With SevenNet-l3i5 (machine-learned potential), we obtain for LiBSe2 (No. 122) a volume of the conventional unit cell of 291.5 Å³ and a number of formula units Z of 4.
Calculations on MnH2Br4 (No. 2) with r2SCAN+U+rVV10 yield a volume of the conventional unit cell of 164.0 Å³ and a number of atoms in the cell of 7.